Calculated properties

F-43m GaAs(110) on Fd-3m Ge(110) by r2SCAN+rVV10 with HSE06 band edges → valence offset (film less substrate) -0.578 eV, conduction offset (film less substrate) 0.0572 eV [experiment: the interface of GaAs with Ge: conduction band offset = 0.15 eV (in size, p-Ge on n- or p-GaAs, current-voltage); the interface of Ge with GaAs: valence band offset = 0.49 eV (in size)]
Pna21 CdP2(100) on R-3c Al2O3(11-23) by r2SCAN+rVV10 with HSE06 band edges → valence offset (film less substrate) 2.99 eV, conduction offset (film less substrate) -3.09 eV
R-3m CaGa2As2(10-14) on P-3m1 AgScSe2(10-12) by r2SCAN+rVV10 with HSE06 band edges → valence offset (film less substrate) 1.44 eV, conduction offset (film less substrate) 0.489 eV
Fm-3m PbSe(110) on Ia-3 Gd2O3(110) by r2SCAN+rVV10 with HSE06 band edges (remark: 4f levels left out) → valence offset (film less substrate) 2.25 eV